Computed values

r²SCAN run on H₁₆Mg₅Ni₄Tb₃ (space group No. 146) finished: conventional cell volume (hexagonal axes, Z = 3) = 863.5 Å³
revPBE run on MnPS3 (space group C2/m) (remark: it relaxed far from the starting structure) finished: conventional cell volume = 588.0 Å³, number of formula units Z = 4
GGA-PBE run on AuBi₂Mn₂Ni (space group No. 160) finished: conventional cell volume (hexagonal axes) = 385.7 Å³, number of atoms in the cell = 18
r²SCAN run on Mn₂Os₂TaV₃ (space group No. 107) finished: conventional cell volume (16 atoms) = 212.6 Å³
r²SCAN run on Bi₃LaO₆ (space group No. 206) finished: conventional cell volume = 1398 Å³, number of atoms in the cell = 80
LAK run on CrMoRu₆ (space group No. 187) finished: conventional cell volume = 112.8 Å³, number of atoms in the cell = 8
MS2 run on PdSc₂Zr (space group No. 123) finished: conventional cell volume = 82.52 Å³, number of formula units Z = 1
GGA-PBEsol run on SnGeSi2O8 (space group Pmmm) finished: conventional cell volume (12 atoms) = 112.6 Å³
optB86b-vdW run on CGe₂Pb₇ (space group No. 160) finished: conventional cell volume (hexagonal axes) = 1002 Å³, number of formula units Z = 3
r²SCAN+rVV10 run on antimony telluroiodide (space group No. 62) finished: conventional cell volume = 426.7 Å³, number of atoms in the cell = 12
GGA-PBEsol run on BiO₆Sr₂Ta (space group No. 38) finished: conventional cell volume = 331.1 Å³, number of atoms in the cell = 20, volume per atom = 16.56 Å³
DFT-LDA run on Ag₂CdGeS₂Te₂ (space group No. 42) finished: conventional cell volume = 829.2 Å³, number of atoms in the cell = 32, volume per atom = 25.91 Å³